DFT results

compound  system  functional  calculated band gap [eV]  lab value
AlSb (aluminum antimonide)  ε_[001] = +3%, uniaxial  GW (G0W0 from PBE)  1.6  unstrained AlSb (F-43m): band gap = 1.6 eV (300 K)